Simulation summary

* Al₂In₃N₃As₂ (Cm, monoclinic): vdW-DF3-opt2 (remark: doubtful: it includes the strain energy of another functional's geometry) enthalpy of formation -0.33 eV per atom
* Ti₂Sc₂O₇ (I4̄, tetragonal): r2SCAN+rVV10 volume 10.9 A^3/atom
* LaLiS₂ (P2₁/c, monoclinic): r2SCAN ω_max 477 cm⁻¹, highest zone-center longitudinal optical phonon frequency 477 cm⁻¹, average phonon frequency 213 cm⁻¹, Debye temperature from the first moment of the phonon density of states 408 K, largest phonon band gap 59 cm⁻¹, ZPE 39.6 meV/atom
* Ga₈P₆AsSb (Amm2, orthorhombic), neutral phosphorus monovacancy (V_P) (site 2 of 3), vs. pure elements, 32 atoms/cell: PET-OMAD-S+D3(BJ) (machine-learned potential) formation enthalpy 3.40 eV
* lanthanum aluminate (Cmcm, orthorhombic), hydrogen interstitial (Hᵢ), defect formation energy minimized over growth conditions: r2SCAN with HSE06 band edges defect formation energy at mid-gap 0.95 eV
* AuCu3-type Ga₃Lu: r2SCAN bulk modulus K 77 GPa
* C₁₂H₁₂Cu₂N₈ (P2₁/c, monoclinic): r2SCAN+rVV10 calculated Eg (direct) 1.84 eV
* In₂Y₆N(111) surface (Fm3̄m, cubic), film 5.5 angstroms in thickness: r2SCAN+D3(BJ)-ATM surface energy γ 1.18 J/m²
* Pd₇Se₄(010) surface (P2₁2₁2, orthorhombic), Pd-terminated, with PdSe beneath: r2SCAN work function Φ 4.87 eV
* Ga₂In₂NAs₃ (R3m, rhombohedral): HSE06 electronic density of states near the Fermi level (within about 0.2 eV) 0.089 states/eV per atom
* Ga₀.₀₆₂₅Al₀.₉₃₇₅N/Ga₀.₁₈₇₅Al₀.₈₁₂₅N heterojunction grown on GaN(0001): HSE06 + SOC CBO (Ga0.1875Al0.8125N relative to Ga0.0625Al0.9375N) -0.234 eV, calculated energy gap of Ga0.0625Al0.9375N 4.930 eV, calculated energy gap of Ga0.1875Al0.8125N 4.669 eV
* VNbSr₂O₆ (C2/m, monoclinic): r2SCAN+U energy above the convex hull 0.0 meV/atom, D_calc 5.54 g/cm³